Within PBEsol, In$_2$BP$_3$ (I$\bar{4}$m2, tetragonal) is found to have a volume of the conventional unit cell (12 atoms) of 240.2 Å³.

Mg5CdS2Se4 (P1) was studied in PBEsol, where its volume of the conventional unit cell (12 atoms) equals 302.6 Å³.

Within r²SCAN, Ni$_9$TiSb$_2$ (P4/mmm, tetragonal) is found to have a volume of the conventional unit cell (12 atoms) of 146.2 Å³.

Within r²SCAN, Mo$_4$FeSr$_5$O$_{15}$ (C2/m, monoclinic) is found to have a volume of the conventional unit cell (50 atoms) of 625.0 Å³.